Simulation summary

crystal, symmetry, system, measured, method, remark, result
orthorhombic BeCsAsO₄, Pna2₁, -, -, DFT (r2SCAN), signs depend on the cell's orientation, e15 coefficient -0.20 C m⁻²; e24 coefficient -0.17 C m⁻²; e31 coefficient -0.28 C m⁻²; e32 coefficient -0.20 C m⁻²; e33 coefficient 0.19 C m⁻²
monoclinic AgCu₃Ba₂O₄, C2/m, -, -, hybrid DFT (HSE06), -, calculated smallest direct gap 2.855 eV
rhombohedral CuSr₂O₂Br, R3̄m, Sr vacancy defect, -, r2SCAN with HSE06 band edges, -, number of unpaired spins in charge state 0 2; number of unpaired spins in charge state -1 1; number of unpaired spins in charge state -2 0.00
monoclinic MgY₂Te₄, C2/m, -, -, r2SCAN+rVV10, -, phonon free energy at 50 K 21 meV atom⁻¹; phonon free energy at 100 K 15 meV atom⁻¹; phonon free energy at 200 K -11 meV atom⁻¹; phonon free energy at 298 K -48 meV atom⁻¹; phonon free energy at 600 K -207 meV atom⁻¹; phonon free energy at 1000 K -478 meV atom⁻¹
rhombohedral NiBaF₆, R3̄m, -, -, DFT (PBEsol), -, lowest q = 0 optical phonon frequency ν_opt (minus sign if imaginary) -34.93 cm-1; mean electronic dielectric constant ε∞ 3.180; directionally averaged long-wavelength refractive index 1.783; birefringence (ne − no) 0.066
monoclinic Nb₂TaS₆, C2/m, -, -, r2SCAN+rVV10, -, Re(ε) at 633 nm -0.63; ε2 at 633 nm 6.8
rhombohedral Hf₈CN₄, R3̄m, -, -, DFT (r2SCAN), -, ε2 at 3 eV excluding the intraband (Drude) term 11; ε2 at 5 eV excluding the intraband (Drude) term 5.4
orthorhombic GeAs₂, Pbam, -, band gap 1.06 eV (orthorhombic GeAs2 type), DD-r2SCANH with spin-orbit coupling, -, calculated E_gap 1.35 eV
monoclinic Sc₆C₂ON₂, C2/m, -, -, DFT (r2SCAN), -, Bader partial charge averaged over Sc sites 1.71 e; Bader partial charge averaged over C sites -2.17 e; Bader partial charge averaged over O sites -1.49 e; Bader partial charge averaged over N sites -1.94 e
monoclinic VCuSrSe₃, P2₁/m, -, -, DFT (r2SCAN), -, Cu magnetic moment -0.09 Bohr magnetons; V magnetic moment 2.05 Bohr magnetons
SrCu2Al2, I4/mmm, -, -, DFT (r2SCAN), -, unscreened intraband plasma energy 6.11 eV; smallest principal Drude plasma energy ħω_p 4.86 eV; lowest bulk plasmon energy 12.67 eV; plasmonic quality factor −ε1/ε2 at 633 nm 0.97; solar absorptance at zero transmittance 30 %; T_vis of a 10 nm film 32 %
Y8Pd2Pt, C2/m, -, -, DFT (r2SCAN), -, free-carrier plasma frequency 2.25 eV; Fermi-surface rms average of vF 2.42 ×10⁵ m/s; interconnect figure of merit ρλ 24.7 ×10⁻¹⁶ Ω m²; lowest Drude plasma frequency 1.82 eV; largest principal plasma frequency 2.58 eV; figure of merit ρλ along the optimal transport axis 19.0 ×10⁻¹⁶ Ω m²